First-principles data

1. LaSmAsTe in P21/m: DFT-PBE (remark: 4f moments left out) magnetic moment 0.00 μB per formula unit
2. HAsO3 in P1, No. 1: r2SCAN+D4 magnetic moment 0.00 μB per formula unit
3. Fe4Ir in I4/m: vdW-DF-C09 magnetic moment 10.94 μB per formula unit
4. BaNi4O7 in P6_3/m, No. 176: r2SCAN+rVV10 (remark: another spin order may be lower) magnetic moment 4.00 μB per formula unit
5. Fe10SiGe in C2/m, No. 12: DFT (r2SCAN) (remark: another spin order may be lower) magnetic moment 25.42 μB per formula unit
6. Sr2OF2 in P-3m1, No. 164: DFT (r2SCAN) magnetic moment 0.00 μB per formula unit
7. Ba3H5I in Cmcm, No. 63: r2SCAN+rVV10 magnetic moment 0.00 μB per formula unit
8. Mg2Rh2B in Cmce, No. 64: DFT (r2SCAN) magnetic moment 0.00 μB per formula unit
9. YPtCrO5 in Pbam, No. 55: r2SCAN+U magnetic moment 0.00 μB per formula unit
10. CsCuZnHfS4 in Ama2, No. 40: r2SCAN+rVV10 magnetic moment 0.00 μB per formula unit
11. FeCoPdNi in Pmmm, No. 47: DFT (r2SCAN) (remark: another spin order may be lower) magnetic moment 5.86 μB per formula unit
12. Ca(BH4)2 in P-42m, No. 111: DFT (r2SCAN) magnetic moment 0.00 μB per formula unit